DFT (r2SCAN) run on cubic Ni6PtSb (Fm-3m, no. 225) finished: μ0M = 0.43 T, spin polarization P at the Fermi energy = -52 %
r2SCAN+U run on triclinic Mn5Cr4O12 (P-1, no. 2) finished: μ0M = 0.20 T